Calculated properties

At the GGA-PBEsol level, orthorhombic ZnB2CSi (#31) shows a conventional cell volume (10 atoms) of 123.6 Å³ and a volume per atom of 12.36 Å³.
At the BLYP level, olivine-type Mg2GeSe4 shows a conventional cell volume of 727.2 Å³, a number of atoms in the cell of 28 and a volume per atom of 25.97 Å³.
At the PBE+rVV10L level, cubic AgBr (silver monobromide) (#225) shows a conventional cell volume of 192.6 Å³, a number of atoms in the cell of 8 and a volume per atom of 24.07 Å³.
According to PET-OMAD-S (machine-learned potential), rhombohedral In7P3As4 (#160) has a conventional cell volume (hexagonal axes) of 1134 Å³, a number of formula units Z of 3 and a volume per atom of 27.00 Å³.
At the GGA-PBEsol level, tetragonal Cu2InAlS4 (#82) shows a conventional cell volume of 309.6 Å³ and a number of formula units Z of 2.
At the r²SCAN level, monoclinic Ca2YbRuO6 (#14) shows a conventional cell volume (Z = 2) of 249.4 Å³.
At the LDA level, Sb4S3Te3 (C2/m) shows a conventional cell volume (20 atoms) of 540.5 Å³.
According to r2SCAN+U, orthorhombic NaFeOF2 (#33) has a conventional cell volume of 228.4 Å³ and a number of atoms in the cell of 20.
According to Stillinger-Weber (force field), ZnTe (zinc telluride) has a conventional cell volume (8 atoms) of 227.1 Å³.
According to HSE06, monoclinic Rb3NaAu2Bi2 (#6) has a conventional cell volume of 297.2 Å³ and a number of formula units Z of 1.
According to PET-OMat-S (machine-learned potential), orthorhombic FeIn2 (#70) (remark: not the ground state; doubtful: it relaxed to a cell whose proportions differ from the given one's by over 8%) has a conventional cell volume of 483.5 Å³, a number of formula units Z of 8 and a volume per atom of 20.15 Å³.
At the GGA-PBEsol level, orthorhombic Ag2CdSnSSe3 (#38) shows a conventional cell volume (32 atoms) of 845.8 Å³ and a volume per atom of 26.43 Å³.